First-principles data

DD-PBE0 run on Zn4Hg3Se7 (space group No. 146), on the lattice of Cd3Zn4Se7 finished: calculated direct band gap = 0.916 eV
r2SCAN run on Ag2Mg2La (space group No. 139) finished: width of the photon-energy range with hyperbolic dispersion = 0.00 eV, average interband ε₂ between 800 and 2500 nm = 32
r²SCAN+rVV10 run on Ag2LiAsBr6 (space group No. 146) finished: electron effective mass in the ab plane = 1.3 m₀, conduction-band effective mass along c = 3.0 m₀
r2SCAN run on ZrInCuS3 (space group No. 63) finished: K0 = 42 GPa
HSE06+SOC run on MgSnS2O8 (space group No. 12), CB electrons finished: thermopower S with 1e+18 carriers/cm³ at 900 K = -756 μV K⁻¹, thermopower S with 1e+19 carriers/cm³ at 900 K = -558 μV K⁻¹, thermopower S with 1e+20 carriers/cm³ at 900 K = -360 μV K⁻¹, thermopower S with 1e+21 carriers/cm³ at 900 K = -165 μV K⁻¹
PBEsol run on LaCaPTe (space group No. 160), (11-20) slab, 15.1 Å film finished: conduction band minimum below the vacuum level = 3.27 eV
LDA (VWN) run on Ca4P2ClI (space group No. 166) finished: calculated band gap = 1.47 eV
r²SCAN+rVV10 run on zirconium nitride (001) (rock salt type) with a ruthenium (0001) overlayer finished: W_sep = 3.41 J m⁻², W_adh (upper limit 2 × metal surface energy) = 3.41 J m⁻², θc = 87 °, metal–substrate distance = 2.37 angstrom
r²SCAN+rVV10 run on BaAgTlCl6 (space group No. 149) finished: ΔE(VB1–VB2) = 0.00 eV
r2SCAN run on Nb8Sr7BaO24 (space group No. 221) finished: first-neighbor distance r(Nb–O) = 2.02 angstrom, first-neighbor distance r(Sr–O) = 2.83 angstrom, first-neighbor distance r(Ba–O) = 2.89 angstrom
PBEsol run on Cu3Au-type Cu3Pt, point defect Sn_Pt, 1 in 8 finished: DOS within ~0.4 eV of EF = 0.313 states/eV per atom
HSE06 run on ZnMnHg2S2Se2 (space group No. 8) (remark: not the ground state) finished: maximum atom-resolved spin moment = 4.526 μB, energy relative to the composition-weighted average of HgZnSSe and HgMnSSe in their Cm forms = -5.247 meV/atom